Computed values

Formula  Space group  Functional  Result
Sc8Sb4Se3  #12  r2SCAN  unit cell volume (30 atoms) 723.9 Å³; volume per atom 24.13 Å³
SrMgCu2As2  P-3m1  PET-MAD-S 1.6 (machine-learned potential)  unit cell volume (Z = 1) 114.6 Å³
LiTl3Sb2S6  #12  r2SCAN  unit cell volume (Z = 2) 572.4 Å³
BP  #187  rev-vdW-DF2  unit cell volume 63.93 Å³; number of atoms in the cell 4